Simulation summary

Within HSE, SiO$_2$ (Ibam, no. 72) is found to have an a-axis lattice constant of 5.015 angstrom, a b lattice parameter of 10.91 angstrom and a c lattice constant of 8.953 angstrom.
Within r²SCAN, Ni$_2$HoB$_2$ (C2/c, no. 15) is found to have a Bader partial charge averaged over Ho sites of 1.68 e, a Bader partial charge averaged over Ni sites of -0.31 e and a Bader partial charge averaged over B sites of -0.53 e.
Within r²SCAN, AgGaSiS4 (I-4) is found to have a hole effective mass m$_h$* in the (001) plane of 2.2 m₀ and a hole effective mass along c of 2.8 m₀.
rutile NiF2 (P42/mnm) (at 600 K) was studied in r2SCAN+U, where its Λ$_{median}$ of heat-carrying phonons equals 9.6 nm, its median phonon group velocity (heat-carrying modes) equals 3.0 km/s and its median phonon scattering time for heat-carrying modes equals 2.9 ps.
LiGaGe (F-43m) (on the lattice of LiAlGe) was studied in DFT-LDA, where its N(E) within ~0.2 eV of E$_F$ equals 0.032 states/eV per atom.
Within r2SCAN+rVV10, Sn$_2$UK$_2$S$_6$ (C2/m, no. 12) is found to have an average QTAIM atomic volume of K of 21.8 Å3, an average QTAIM atomic volume of U of 17.8 Å3, an average QTAIM atomic volume of Sn of 22.0 Å3 and an average QTAIM atomic volume of S of 32.5 Å3.
Within r²SCAN, Zn3As2O6 (P21/c) is found to have a C$_{46}$ of 2.8 GPa.
Within r²SCAN, LiPd7 (Fm-3m) is found to have a minimum Li–Pd interatomic distance of 2.74 angstrom and a Pd–Pd nearest-neighbor distance of 2.74 angstrom.
PbCsBr$_2$Cl (Cmcm, no. 63) was studied in r2SCAN+rVV10, where its magnitude of e²qQ/h at the Cl site equals 16.1 MHz and its highest nuclear quadrupole resonance frequency of chlorine equals 8.27 MHz.
Ni2RuIr2 (Immm) was studied in r²SCAN, where its bulk resistivity times mean free path along the axis where the product is largest equals 6.80 ×10⁻¹⁶ Ω m² and its spin polarization of the current equals -4 %.
CaAg2Ge2 (I4/mmm) was studied in r²SCAN, where its modulus of rigidity equals 33 GPa and its Young modulus equals 86 GPa.
SrSnWO6 (P312) was studied in r2SCAN+D3(BJ)-ATM, where its lowest q = 0 optical phonon frequency ν$_{opt}$ (minus sign if imaginary) equals 75.27 cm^-1, its one-third of the trace of the high-frequency dielectric tensor equals 3.865, its zero-frequency electronic refractive index (directional average) equals 1.966 and its birefringence n$_∥$ − n$_⊥$ relative to the optic axis equals -0.293.
Within r²SCAN, Au$_6$CuBa$_2$Ge (R$\bar{3}$m, no. 166) is found to have a reflectance (λ = 450 nm) of 50 %, a reflectance (λ = 550 nm) of 47 %, a reflectance (λ = 633 nm) of 51 % and a reflectance (λ = 650 nm) of 53 %.
Within r2SCAN with HSE06 band edges, Ba on Cs's site in Cs2LiAl3F12 (R-3m) (in the growth that favours it most) is found to have a formation energy at the VBM for charge state +1 of -5.76 eV and a formation energy at the VBM for charge state 0 of 2.89 eV.
Within r²SCAN, a (001)-oriented K$_2$Rb$_2$OBr$_2$ surface (I4/mmm, no. 139) (8.6 Å thick) is found to have a γ$_{surf}$ of 0.09 J/m^2.
AgY$_2$Mg (Ima2, no. 46) was studied in GGA-PBEsol, where its N(E) within ~0.4 eV of E$_F$ equals 0.926 states/eV per atom and its configurational energy (P4mm ordering taken as zero) equals 21.51 meV/atom.
Within r²SCAN, SrSeO$_3$ (Pnma, no. 62) is found to have a highest polar longitudinal optical phonon frequency of 821 cm^-1.
Ca3TeS2 (Immm) was studied in r2SCAN+rVV10, where its Te 5s electron count per atom (filled states) equals 1.8, its normalized first moment of the occupied Te 5s projected density of states about the VBM equals -10.17 eV, its Te 5p electron count per atom (filled states) equals 5.4, its normalized first moment of the occupied Te 5p projected density of states about the VBM equals -1.66 eV, its S 3p electron count per atom (filled states) equals 5.4 and its normalized first moment of the occupied S 3p projected density of states about the VBM equals -2.22 eV.
AlCu$_6$Ca$_{12}$ (Im$\bar{3}$, no. 204) was studied in r²SCAN, where its bare conduction-electron plasma energy E$_p$ equals 2.28 eV, its lowest plasmon energy equals 10.11 eV, its plasmonic quality factor −ε$_1$/ε$_2$ at 633 nm equals 0.74, its fraction of incident sunlight absorbed by an opaque specimen equals 34 %, its fraction of daylight transmitted by a 10-nm-thick film equals 44 % and its mean ε2 over 800–2500 nm (interband only, no Drude term) equals 39.
Within r²SCAN, La4SnSi (P-1) is found to have an energy above the convex hull of 60 meV/atom, a cohesion energy of 4.58 eV/atom, a mass density of 6.02 g/cc and a SOC-corrected formation energy of -0.636 eV/atom.
Within r2SCAN+rVV10, CdSiSb2 (I-42d) (at 600 K) is found to have a third-order force as a percentage of the second-order force for classical thermal displacements of 26, a percent of heat-carrying phonon scattering due to four-phonon processes of 31 and a coherence contribution to lattice thermal conductivity in percent of 4.
Within r2SCAN+rVV10, C4H9O3ReS (P212121) is found to have an energy above the convex hull of 210 meV/atom, a cohesion energy of 4.41 eV/atom, a mass density of 2.88 g/cc and a SOC-corrected formation energy of -0.433 eV/atom.
YCeAsO$_2$ (I4mm, no. 107) was studied in r²SCAN, where its minimum Y–O interatomic distance equals 2.25 angstrom, its minimum Ce–O interatomic distance equals 2.27 angstrom and its minimum Ce–As interatomic distance equals 3.24 angstrom.
Within r²SCAN, TaTi$_3$C$_2$As$_2$ (P3m1, no. 156) is found to have a density of states at the Fermi level with spin-orbit coupling of 0.48 per eV per atom.
Within r2SCAN shifted to the HSE06 gap, Mg$_2$GaO$_5$B (Pbam, no. 55) is found to have a photon energy at which the direct absorption coefficient reaches 1 μm⁻¹ of 6.25 eV, a calculated excess of the optical onset over the energy gap of 0.17 eV, a photon energy at which the direct absorption coefficient reaches 10 μm⁻¹ of 7.20 eV, an α$_{dir}$(589 nm) of 0.00 per μm and a limiting efficiency of a 0.5-micrometre-thick solar cell based on the direct absorption spectrum of 0.0 %.
Within r2SCAN+rVV10, Cs$_2$PoI$_4$ (I4/mmm, no. 139) is found to have an energy above the convex hull of 47 meV/atom, a cohesion energy of 2.52 eV/atom, a mass density of 4.56 g/cc and a SOC-corrected formation energy of -1.123 eV/atom.
Within r2SCAN+U and HSE06, VB2O4 (C2/c) is found to have a high-frequency dielectric constant of 3.55, a phonon contribution to the static permittivity of 3.21, an index of refraction of 1.88, a birefringence magnitude of 0.125, a below-bandgap Fresnel reflectance of 0.094 and an electronic contribution to the polarizability of 6.16 Å³ per formula unit.
Holes in the valence band of CdAg$_2$SiTe$_2$Se$_2$ (C2, no. 5) was studied in HSE06 + SOC, where its largest ratio of power factor to scattering time at 300 K equals 15 ×10¹⁰ W/(m K² s), its largest ratio of power factor to scattering time at 600 K equals 37 ×10¹⁰ W/(m K² s) and its largest ratio of power factor to scattering time at 900 K equals 52 ×10¹⁰ W/(m K² s).
Within r²SCAN, Zn$_3$TiZr$_5$ (P6$_3$/mcm, no. 193) is found to have a zz component of the Ti electric-field-gradient tensor in its principal axis system of -1.02 ×10²¹ V/m², an electric field gradient asymmetry η at the titanium nucleus of 0.00, a magnitude of e²qQ/h at the Ti site of 6.07 MHz, a highest nuclear quadrupole resonance frequency of titanium of 1.30 MHz, a zz component of the Zn electric-field-gradient tensor in its principal axis system of 0.93 ×10²¹ V/m² and an electric field gradient asymmetry η at the zinc nucleus of 0.76.
ScCoCa$_3$O$_6$ (R$\bar{3}$c, no. 167) (temp. 300 K) was studied in r2SCAN+U, where its phonon frequency below which 50% of the heat is carried equals 116 cm^-1 and its phonon frequency below which 90% of the heat is carried equals 326 cm^-1.
a film of Ni(001) on Nb$_2$O$_5$(111) was studied in r2SCAN+rVV10 (remark: this method failed a lab check: a work of adhesion's change between two substrates), where its ideal work of separation (W$_{sep}$) equals 1.52 J/m^2, its work of adhesion (capped at twice the metal surface energy) equals 1.52 J/m^2 and its Young's contact angle equals 119 °.
GaIrTiBa (F$\bar{4}$3m, no. 216) was studied in GGA-PBEsol, where its average volume per atom equals 19.0 Å3/atom.